DFT results

DFT-r2SCAN gives monoclinic Sc6As5Te (C2/m) a volume-normalized absorption cross section of a small nanosphere in water (400–700 nm) of 11 μm²/μm³ and a volume-normalized absorption cross section of a small nanosphere in water (700–1350 nm) of 4.4 μm²/μm³.
DFT-r2SCAN gives monoclinic BaV2O6 (P2_1/c) a high-frequency dielectric constant of 4.93, an ionic dielectric constant ε_ion of 32.1, an index of refraction of 2.22, a refractive index anisotropy (Δn) of 0.405, a sub-gap reflectivity R of 0.144 and an αe of 16.2 Å³ per formula unit.
GW (G₀W₀@PBE) predicts that half-Heusler TiPtGe (+1.5% biaxial strain in the (110) plane) has a calculated band-gap energy of 1.11 eV.
r2SCAN with HSE06 band edges gives an aluminum substitutional on magnesium in tetragonal Mg2NF (I4_1/amd) (in the growth that favours it most) a formation energy with the Fermi level at midgap of 0.52 eV.
DFT-r2SCAN predicts that monoclinic GaHf6N3 (P2_1/m) has a mean atomic volume of 15.3 Å³/atom.
DFT-r2SCAN gives monoclinic ScZr2TiN4 (P2/m) an absolute value of eQV_zz/h at the titanium nucleus of 2.88 MHz and a max. NQR freq. (Ti) of 0.600 MHz.
WC predicts that tetragonal Sr2MgZnP2F2 (P-4m2) (1 + 1 superlattice) has a mean atomic volume of 18.5 Å³/atom.
DFT-PBEsol predicts that wurtzite BeTe (at 1 GPa) has a min. optical phonon freq. at Γ (imag. as negative) of 64.98 cm^-1, a directionally averaged lattice thermal conductivity κL at 300 K of 71.67 W/mK, a κL perpendicular to c at 300 K of 73.03 W/mK, a lattice contribution to the c-axis thermal conductivity at 300 K of 68.94 W/mK and a κl,avg (300 K, no isotope scattering) of 135.8 W/mK.
CCSD(T) embedded in RPA+ predicts that O migration by the vacancy mechanism in Si (diamond-cubic, on Si's site, paired with a vacancy of Si, charge 0, unpaired electrons: 2) (remark: If the spin changes on the way, to 0 unpaired electrons, the barrier in r2SCAN could be as low as 1.97 eV; If the spin changes on the way, to 0 unpaired electrons, the barrier in HSE06 could be as low as 2.16 eV; In r2SCAN, in the smaller cell, this record's own spin lies at only 1.89 eV at the highest saddle of the path with 0 unpaired electrons; The program warned of gap_may_close and lost_moment; The region's orbitals weren't clearly set apart from the rest in both structures, so the two regions may not be alike; this method missed its lab check) has a migration energy Em for 3D transport of 2.39 eV.
r2SCAN+rVV10 shifted to the HSE06 gap gives monoclinic PSe (P2_1/c) a principal refractive index at 589 nm (axis inclined 46° to c) of 2.67, a refractive index at 589 nm in a direction 20° from the a axis of 2.71 and a nb(589 nm) of 3.04.
r2SCAN+U predicts that monoclinic Sr3CuTa2O9 (C2/m) has an average Bader charge of Sr of 1.65 e, an average Bader charge of Cu of 1.30 e, an average Bader charge of Ta of 2.96 e and an average Bader charge of O of -1.35 e.
r2SCAN+rVV10 with HSE06 band edges predicts that interstitial hydrogen in alpha-As2Te3 (C2/m) has a trap level Et − Ev (-1/+1) of 0.39 eV and a trap depth Ec − Et (-1/+1) of 0.37 eV.
r2SCAN+rVV10 predicts that monoclinic BaBiAuSe3 (P2_1/m) has a second-order elastic constant C44 of 17.8 GPa, a second-order elastic constant C55 of 15.8 GPa, a second-order elastic constant C66 of 39.7 GPa, a second-order elastic constant C15 of -5.7 GPa, a second-order elastic constant C25 of -0.1 GPa and a second-order elastic constant C35 of -1.4 GPa.
DFT-HSE06 gives triclinic NH4B6PO10(OH)4·H2O (P-1) a calculated band-gap energy of 7.91 eV.
Meep, on r2SCAN+U with the gap of HSE06 gives monoclinic Mn3Cr3O8 (C2/m) an ER of the wire-grid polarizer (WGP) at 365 nm of 0.9 dB and a wire grid polarizer transmission (365 nm) of 94 %.
DFT-r2SCAN gives Si migration by the vacancy mechanism in BN (F-43m) (zinc-blende, on B's site, paired with a vacancy of B, charge -2) a migration barrier for 3D percolation of 3.83 eV and a highest saddle-point energy for solute jumps of 1.33 eV.
r2SCAN+U predicts that monoclinic BaFeP2O7 (P2_1/c) has a G of 35.4 GPa, an elastic modulus of 89.9 GPa, a Poisson's coefficient ν of 0.27, a mass density of 4.03 g/cm3, a bulk modulus of 63.0 GPa and a universal anisotropy factor AU of 0.52.
DFT-r2SCAN predicts that tetragonal Al2GeSe (I-42d) has a G of 35.6 GPa, an elastic modulus of 89.8 GPa, a Poisson's coefficient ν of 0.26, a mass density of 3.60 g/cm3, a bulk modulus of 62.9 GPa and a universal anisotropy factor AU of 0.56.
r2SCAN+U and HSE06 gives Cs2KMnF6 (I4/mmm) a strongest IR peak position of 544 cm^-1, an integrated intensity of the strongest infrared absorption band of 926 km/mol, an infrared intensity sum of 1994 km/mol and a highest polar LO phonon frequency of 597 cm^-1.
DFT-r2SCAN predicts that NiAs on diamond(110) has an interface energy E_int of 4.08 J/m2.
HSE06 with spin–orbit coupling gives orthorhombic ScTaCo2Sb2 (Pmn2_1) a S_undoped(900 K) of -49 μV K⁻¹.
DFT-r2SCAN gives the (132) surface plane of orthorhombic CdZn2S3 (Imm2) a surface energy σ of 0.51 J/m2.
DFT-r2SCAN predicts that orthorhombic Mg6AuGa5 (Cmmm) has a volume-normalized absorption cross section of a small nanosphere in water (400–700 nm) of 14 μm²/μm³ and a volume-normalized absorption cross section of a small nanosphere in water (700–1350 nm) of 0.56 μm²/μm³.
r2SCAN+rVV10 predicts that orthorhombic In2TeCl (Pmmn) has a mean atomic volume of 30.1 Å³/atom.